Calculated properties

Compound, Symmetry, Method, Room-temperature resistivity [μΩ cm]
cubic SrIrP, No. 198, PBEsol+SOC, 52.0